Nb0.76Hf0.24O2.38 glass
functional: r²SCAN+rVV10
remark: a learned potential made the glass
mass density ρ_m: 5.227 g/cm³
elastic modulus: 82.556 GPa
average cation coordination: 5.839
avg. bond length: 2.004 Å
energy of formation: -3.028 eV atom⁻¹

IrRh2Zr [P4/mmm]
functional: r2SCAN
DOS at E_F: 0.73 per eV per atom

AuF6O2 [P-1], pressurized to 1 GPa
functional: HSE06+D3(BJ)
lowest q = 0 optical phonon frequency ν_opt (minus sign if imaginary): 67.19 cm^-1

SeSiY2 [P4/mmm]
functional: PBEsol
formation energy per atom: -1.4 eV atom⁻¹

AlCoFe18Lu12Mo4 [P-3m1], double counting: fixed, bands: r2scan, kelvin: 600
functional: r²SCAN+DMFT at 600 K with a fixed double counting
magnetic-ion character at the poorer band edge in DMFT, set to 0 if gapless or if a wide band determines the gap: 0.00 %

NdS2 [P2_1/c], evaluated at temperature T = 300 K
functional: r2SCAN
intragrain lattice thermal conductivity along a for a grain size of 100 nm: 2.0 W/m·K
b-axis κ_ph within one 100 nm crystallite: 2.5 W/m·K
lattice thermal conductivity along the c axis within a single 100 nm grain: 2.2 W/m·K

SiGe (110)/TiRh3 interface
functional: r2SCAN
interfacial energy σ: -0.86 J/m²

Mg2InTaO6 [R3]
functional: HSE06
electronic dielectric constant: 3.78
optical index n: 1.95
birefringence: 0.023
optical reflectivity at photon energies below E_g: 0.103
optical polarizability: 12.9 Å³ per formula unit

Ag2In2Se3Te [C2]
functional: r²SCAN+rVV10
tellurium 5s band centre (filled states only, valence band top at zero): -11.09 eV
number of 5p electrons per tellurium atom in filled states: 4.5
tellurium 5p band centre (filled states only, valence band top at zero): -2.44 eV
number of 4p electrons per selenium atom in filled states: 4.7
selenium 4p band centre (filled states only, valence band top at zero): -2.91 eV

ZnSb (010)/Cu3TaTe4 (110) heterojunction
functional: r²SCAN+rVV10 with HSE06 band edges
E_v(ZnSb) - E_v(Cu3TaTe4): 0.62 eV

Cd3HgMg2S6 [P3m1]
functional: PBEsol
remark: doubtful
average high-frequency dielectric constant: 6.114
average lattice thermal conductivity at 300 K: 4.343 W/m·K
κ_L perpendicular to c at 300 K: 5.574 W/m·K
phonon thermal conductivity along the c-axis at 300 K: 1.882 W/m·K
direction-averaged lattice contribution to the thermal conductivity at 300 K with every element isotopically pure: 4.468 W/m·K
orientationally averaged refractive index in the long-wavelength limit: 2.473

HfZr3Si2Ge2 [Pm]
functional: rev-vdW-DF2
N(E) within ~0.2 eV of E_F: 0.259 states/eV per atom

Sc3Se2Si [Immm]
functional: r2SCAN
optical absorption per unit volume of a small spherical particle in water between 400 and 700 nm: 15 μm²/μm³
optical absorption per unit volume of a small spherical particle in water between 700 and 1350 nm: 9.3 μm²/μm³

Y0.38Zn0.36Si0.26O1.45 glass
functional: r²SCAN+rVV10
remark: a learned potential made the glass
specific heat capacity in the harmonic approximation at 500 K: 0.608 J g⁻¹ K⁻¹
specific heat capacity in the harmonic approximation at 600 K: 0.631 J g⁻¹ K⁻¹

CrI3 [C2/m]
functional: r²SCAN+U+rVV10
energy above the hull (EAH): 0.0 meV per atom
mass per unit volume: 5.20 g/cm³
energy of formation including the spin-orbit interaction: -0.553 eV atom⁻¹
measured: CrI3 (P3121): formation enthalpy = -205 kJ/mol, or -0.5312 eV/atom (298.15 K); CrI3 (hexagonal): density = 5.32 g/cm³

LiVIrGa [F-43m]
functional: r2SCAN
energy above the hull (EAH): 0.0 meV per atom
energy of cohesion: 4.64 eV atom⁻¹
mass per unit volume: 10.12 g/cm³
energy of formation including the spin-orbit interaction: -0.580 eV atom⁻¹